First-principles data

formula & symmetry & system & theory & remark & result \\
\hline
Ba2PtAuIn4 & Amm2 & - & r²SCAN & - & Ba-5d N(EF) per eV per Ba atom 0.53; Pt-5d N(EF) per eV per Pt atom 0.25; Au-5d N(EF) per eV per Au atom 0.086; In-5s N(EF) per eV per In atom 0.072; In-5p N(EF) per eV per In atom 0.53 \\
BaPd2SnAs & I4/mmm & - & r²SCAN & - & ρλ along the worst axis 36.9 ×10⁻¹⁶ Ω m² \\
YAgCr2O8 & I-4m2 & - & r²SCAN & - & energy above the ground-state hull 1 meV per atom; atomisation energy per atom 5.16 eV atom⁻¹; theoretical density 4.44 g cm⁻³ \\
Hf5CoRu4 & P4/mmm & - & r²SCAN & - & incompressibility 194 GPa \\
Gd2ZrO5 & Cmcm & - & r²SCAN & - & mass-specific heat capacity at 300 K 0.334 J/(g K) \\
FeB2 & Pmmn & - & r²SCAN & - & density of states N(E) averaged over approximately EF ± 0.2 eV 0.249 states/eV per atom \\
PtBe & P213 & - & r²SCAN & - & theoretical density 14.34 g cm⁻³; atomisation energy per atom 5.39 eV atom⁻¹; electronic DOS g(EF) 0.282 per eV per atom \\
VP5O15 & Pc & - & r2SCAN+rVV10 & - & average Bader volume of V 6.8 Å^3; average Bader volume of P 2.9 Å^3; average Bader volume of O 15.7 Å^3 \\
MgSn2O5 & Cmcm & N on O's site, site 8f at 0 0.31 0.06 & r2SCAN with HSE06 band edges & - & (+/0) CTL above the VBM 0.13 eV; (+/0) CTL below the CBM 3.47 eV; (0/−) CTL above the VBM 2.12 eV; (0/−) CTL below the CBM 1.48 eV \\
CoRh9Pt2 & P4/mmm & - & r²SCAN & - & μ_0M_s 0.29 T; spin polarisation P(EF) -6 % \\
Bi3AsTe3(001) surface & P21/m & outermost layer BiAsTe, subsurface Bi, from the bulk band edges & r2SCAN+rVV10 & - & CBM depth below vacuum 4.54 eV \\
Cu2O(110) on a SrN2O6(110) substrate & - & - & r2SCAN+rVV10 & - & work of interfacial separation 0.51 J/m^2; shortest interatomic distance across the interface 1.89 Å; interface dipole (ID) 0.02 eV \\
YP5 & P21/m & +0.8% [010] uniaxial strain & MACE-MPA-0 (machine-learned potential) & without LO-TO splitting & ω_max(Γ) 367 1/cm \\
La2Pd6As3 & P-62m & - & r²SCAN & - & bare Drude plasma energy 2.58 eV; smallest principal value of unscreened ħω_p 2.48 eV; lowest plasmon energy 11.54 eV; αs (opaque sample) 45 %; visible transmittance T_vis at a film thickness of 10 nm 25 %; energy width ΔE of the hyperbolic window 0.00 eV \\
BiScIrO6 & P-31c & - & r²SCAN & - & shear modulus G 60.7 GPa; Young's modulus 157 GPa; Poisson's ratio σ 0.29; theoretical density 7.64 g cm⁻³; bulk modulus B 119 GPa; elastic anisotropy (universal index) 0.63 \\
Na2Ni2(SO4)3 & C2/c & - & r2SCAN+U & - & min(E_non-FM) − EFM -5.1 meV per magnetic atom \\
Ba2LaAlTe5 & Cmc21 & - & r2SCAN+rVV10 & - & elastic tensor component C44 10.9 GPa; elastic tensor component C55 29.8 GPa; elastic tensor component C66 18.3 GPa \\
Sc3Pd2Ga3Si & P-62m & - & PBEsol & - & softest optical mode frequency at q = 0 (negative if unstable) 106.2 1/cm \\
RhPt5 & Cmmm & - & MACE-MPA-0 (machine-learned potential) & - & ΔHf -0.01 eV atom⁻¹ \\
Sr2(AsO4)Br & Pbcm & - & r²SCAN & - & per-atom electron population of the occupied Br(4p) states 5.7; Br 4p-band center vs. VBM (occupied states) -1.01 eV \\
In2AlAs3 & I-4m2 & - & r2SCAN+SOC & The undoped crystal's own electrons and holes change the coefficient by 10 μV/K or more up to 10¹⁸ per cm³ at 900 K, and the second set's often at heavier doping and lower temperature too. Those values hang on the gap, and on giving electrons and holes the same relaxation time. r2SCAN usually makes a gap too narrow. HSE06 gives these bands a gap of 1.03 eV & electrical conductivity per relaxation time σ/τ of the undoped material at 600 K 0.0017 ×10¹⁸ per Ω m s; electrical conductivity per relaxation time σ/τ of the undoped material at 900 K 0.038 ×10¹⁸ per Ω m s \\
Sr2MnTiO6 & P4/mmm & - & r2SCAN+U shifted to the HSE06 gap & - & zero-frequency electronic refractive index 2.40; ε∞ 5.75; index of refraction at 589 nm 2.67; Δn (long-wavelength limit) 0.068; birefringence at 589 nm 0.243; direct absorption onset at α = 1 μm⁻¹ 2.17 eV \\
In(101) on an Ir3Ge7(110) substrate & - & - & r2SCAN+rVV10 & - & work of interfacial separation 1.83 J/m^2; shortest interatomic distance across the interface 2.68 Å; interfacial contact potential -0.785 eV \\
ScAlGe & P4/nmm & Hf substituting for Sc, 1 in 8 & MS-B86bl & - & density of states N(E) averaged over approximately EF ± 0.4 eV 0.455 states/eV per atom \\